[AM05] orthorhombic HfVPt₂ in Imma: unit cell volume = 255.6 Å³, number of atoms in the cell = 16
[PET-MAD-S 1.6 (machine-learned potential)] SnF3 in Fm-3m: unit-cell volume = 669.0 Å³, number of atoms in the cell = 32, volume per atom = 20.91 Å³